First-principles data

Os$_{2}$B$_{3}$ [P6$_{3}$/mmc, hexagonal] was studied in SCAN, where its volume of the conventional unit cell equals 94.59 Å³ and its number of formula units Z equals 2.
Within PET-OMat-S (machine-learned potential), GdMnRuPb$_{2}$ [I-4m2, tetragonal] is found to have a volume of the conventional unit cell (10 atoms) of 230.0 Å³ and a volume per atom of 23.00 Å³.
Within PET-OMAD-S (machine-learned potential), TaO$_{2}$F [Imma, orthorhombic] is found to have a conventional cell volume (16 atoms) of 243.0 Å³.
Cd$_{2}$STe [P3m1, trigonal] was studied in MS2, where its unit-cell volume (8 atoms) equals 236.3 Å³ and its volume per atom equals 29.54 Å³.
Within MACE-MPA-0 (machine-learned potential), Ga$_{7}$AlP$_{6}$Sb$_{2}$ [Pm, monoclinic] is found to have a conventional cell volume of 368.5 Å³ and a number of formula units Z of 1.
InAl$_{3}$P$_{4}$ [Pmc2$_{1}$, orthorhombic] was studied in DFT-r2SCAN, where its unit cell volume equals 347.4 Å³ and its number of formula units Z equals 2.
Within PET-OMat-S (machine-learned potential), Cd2MgZnSe4 [Pm] is found to have a unit cell volume of 219.9 Å³ and a number of atoms in the cell of 8.
Within DFT-r2SCAN, YAB (YAl$_{3}$(BO$_{3}$)$_{4}$) [R32, rhombohedral] is found to have a cell volume V (hexagonal axes) of 539.4 Å³ and a number of atoms in the cell of 60.
Within DFT-HSE06, Ca$_{3}$OTe$_{2}$ [P-3m1, trigonal] is found to have a cell volume (6 atoms) of 151.7 Å³.
Within PBE+D3(BJ), VF$_{4}$ [P2$_{1}$/c, monoclinic] is found to have a cell volume V of 130.9 Å³ and a number of atoms in the cell of 10.
DyIrIn [P-62m, hexagonal] was studied in DFT-r2SCAN, where its unit cell volume equals 189.8 Å³, its number of atoms in the cell equals 9 and its volume per atom equals 21.09 Å³.
Within DFT-HSE06, Zn$_{5}$S$_{3}$Se$_{2}$ [Cm, monoclinic] is found to have a unit cell volume of 423.7 Å³ and a number of formula units Z of 2.